| Crystal | Symmetry | Method | Remark | Electron effective mass m* [m0] |
|---|---|---|---|---|
| rhombohedral Bi2Ba3Te2S4 | R-3m | r2SCAN+rVV10 | - | 0.28 |
| rhombohedral ordered Mg0.25Hg0.75Cl2 | R-3m | r2SCAN+rVV10 | - | 0.40 |
| monoclinic Cs5KF6 (cesium potassium fluoride) | C2/m | r2SCAN meta-GGA | - | 0.45 |
| trigonal Bi3SCl7 | P3m1 | r2SCAN+rVV10 | - | 0.59 |
| monoclinic C6H6S6 | P21/c | PBEsol+D3 | - | 1.49 |
| triclinic KTlCuBr6 (potassium thallium copper bromide) | P1 | r2SCAN+rVV10 | - | 11.00 |
| cubic K4CuNi3F12 (potassium copper nickel fluoride) | Im-3m | r2SCAN+U | - | 10.00 |
| Li4SeS | P4/mmm | r2SCAN meta-GGA | - | 0.39 |
| rhombohedral Na3PaPu3Te8 (sodium protactinium plutonium telluride) | R-3m | r2SCAN+rVV10 | - | 31.00 |
| M-type TaLuO4 | - | r2SCAN meta-GGA | doubtful | 1.63 |
| BaBO2(OH) | P21/c | r2SCAN meta-GGA | - | 0.54 |
| BaBi2F12 | P1 | r2SCAN+rVV10 | - | 1.30 |
| rhombohedral Ca2AuP (calcium gold phosphide) | R3m | r2SCAN+rVV10 | - | 0.49 |
| orthorhombic YBiSn2O7 (yttrium bismuth tin oxide) | Imma | r2SCAN meta-GGA | - | 0.52 |
| rhombohedral ScY2Ga2N5 (scandium yttrium gallium nitride) | R3m | DFT-LDA | - | 0.21 |
| tetragonal TiCs2IBr5 | I4mm | r2SCAN+rVV10 | - | 3.00 |